r2SCAN predicts that Cu2MnO4 [Fd-3m] has a D_calc of 5.80 g/cc, a decomposition energy ΔE_d (compound minus competing phases) of 134 meV per atom, a cohesive energy of 4.36 eV per atom and a density of states at the Fermi level of 0.17 per eV per atom.

r2SCAN predicts that CuCa2GaSe4 [I-42m] has a hole effective mass m_h* harmonically averaged over directions of 3.562 mₑ.

Measurements on unstrained AlAs (zincblende, F-43m) find an electron mobility of 294 cm²/(V s) (300 K, drift mobility) and a hole mobility of 100 cm²/(V s). PBEsol on HSE06 bands+SOC predicts that AlAs (under uniaxial strain of +1% in the [001] direction) has an orientation-averaged electron mobility at 300 K of 475.7 cm2/V·s, an electron mobility along the stress direction at 300 K of 604.0 cm2/V·s, a mean electron mobility transverse to the applied stress at 300 K of 411.6 cm2/V·s, an isotropically averaged hole mobility (T = 300 K) of 208.5 cm2/V·s, a μ_p (∥ stress, 300 K) of 180.1 cm2/V·s and a 300 K mobility of holes averaged over directions perpendicular to the stress of 222.7 cm2/V·s.

r2SCAN gives KIr2Sb2 [I4/mmm] a net spin moment of 0.00 μ_B/atom.

PBEsol gives Li4Ag2BiSb [P-4m2] an energy of mixing ΔE_mix (reference states: Li2AgBi and Li2AgSb, both in space group F-43m) of 2.031 meV per atom.

r2SCAN gives Sc2Zr2NS3 [R3m] a bulk modulus K of 143 GPa.

r2SCAN gives AlCl4Cu [P-42c] an effective mass of electrons of 0.42 mₑ.

r2SCAN gives the (101) face of IrOs [Pmma] a WF of 4.89 eV.